formula	symmetry	theory	electron occupation of the 4p subshell per germanium atom	occupied Ge 4p band center relative to the Fermi level [eV]
Ba₂NiGe₃ (barium nickel germanide)	Fmmm, orthorhombic	r²SCAN	3.3	-2.35